Computed values

Compound & Symmetry & System & Functional & Remark & Result \\
\hline
Er2ReB6 & Pbam & (010) slab, B-terminated, with B beneath & r2SCAN & - & work function 4.74 eV \\
BPS4 (boron thiophosphate) & I222 & F_S center & r2SCAN+rVV10 with HSE06 band edges & - & zero phonon line (hole capture at charge -1) 1.66 eV; relaxation energy (hole capture at charge -1) 0.58 eV; mean phonon energy (hole capture at charge -1) 32 meV; lower bound on the Huang Rhys factor (hole capture at charge -1) 18.4; classical barrier to nonradiative capture (hole capture at charge -1) 0.49 eV; emission peak if radiative (hole capture at charge -1) 1.07 eV \\
MgScNi & I4mm & - & PET-OMat-S (machine-learned potential) & without LO-TO splitting & highest zone-center phonon frequency 290 cm⁻¹ \\
LiPaTiSe4 & Imma & - & r2SCAN+rVV10 & - & mean Bader charge (Li) 0.89 e; mean Bader charge (Pa) 2.12 e; mean Bader charge (Ti) 1.54 e; mean Bader charge (Se) -1.14 e \\